1. CaPb2TeO6 (space group R-3): DD-r2SCANH with spin-orbit coupling minimum direct energy gap less the fundamental gap with the dielectric-dependent hybrid DD-r²SCANH 0.00 eV
2. Cd3SeTe2 (space group P3m1), (11-20)-oriented surface, 4.6-Å-thick slab: DFT-PBE mean nearest-neighbour distance 2.702 Å, geometric slab thickness excluding atomic radii 2.974 Å, smallest interatomic separation 2.609 Å
3. Li2Zn3Te4 (space group P-43m), biaxial ε∥ = -0.8%, (111) plane: revPBE+D3(BJ) theoretical bandgap 1.7 eV
4. Ba2OI2 (space group Ibam): r2SCAN+rVV10 with independent particles and HSE06's gap IPA optical dielectric constant 3.72, V-number 28.4, difference in optical absorption threshold between polarizations 0.29 eV, maximum theoretical power conversion efficiency (PCE) of a solar absorber layer 500 nm thick 0.0 %, α(589 nm) 0.00 per μm
5. perovskite CsCdF3, biaxial ε∥ = +1%, (001) plane: DFT (LDA) conduction-band effective mass 0.39 mₑ
6. TiP-type ZrAs (space group P63/mmc): DFT-PBE D(E) averaged from about 0.2 eV below to about 0.2 eV above EF 0.328 states/eV per atom
7. TiMoN (space group R3m): DFT-PBEsol mass per unit volume 7.316 g/cc, mean nearest-neighbour distance 2.066 Å, lattice parameter a 2.963 Å, unit cell dimension c 14.14 Å, ⟨dNN⟩ (Ti site, 3-fold coordination) 2.052 Å
8. Hg2Mn2OF6 (space group Fd-3m): DFT-r2SCAN mass per unit volume 6.97 g/cc, decomposition energy ΔEd (compound minus competing phases) 67 meV/atom, E_coh per atom 3.54 eV atom⁻¹, density of states at the Fermi energy 0.27 per eV per atom
9. K6HCl3 (space group P3m1): r2SCAN, for the best-conducting or the mean polarisation photon energy at which the imaginary part of the interband dielectric function reaches 1 (highest-conductivity polarization or polarization average) 4.98 eV, lowest plasmon energy ħω_p (highest-conductivity or averaged polarization) 1.74 eV
10. LiSO3F (space group C2/m): DFT-r2SCAN ΔEf -1.9 eV atom⁻¹
11. NbGe3 (space group I4/mmm): PET-OMat-S (machine-learned potential) lowest Γ-point phonon frequency excluding acoustic modes (imaginary reported as negative) -73.01 1/cm
12. Tl2Hg3Ge2Se8 (space group P222): r2SCAN+rVV10 B0 29 GPa